[PBEsol] spinel ZnGa2O4, +1.6% strain along [001], no Poisson relaxation (remark: doubtful): orientationally averaged effective hole mass (harmonic average) = 1.622 m0